Crystal  Symmetry  Theory  Remark  Result
Al9Ca5  R-3m, no. 166  r2SCAN  -  total magnetic moment 0.00 μB/formula unit
spinel In2MgSe4  -  r2SCAN+rVV10  -  total spin moment 0.00 μB per formula unit
CoNiIr3In2  P1  r2SCAN  the magnetic order is undecided  magnetic moment 3.29 μB per formula unit
AgInSnS4  Imma  r2SCAN  -  magnetic moment 0.00 μB/formula unit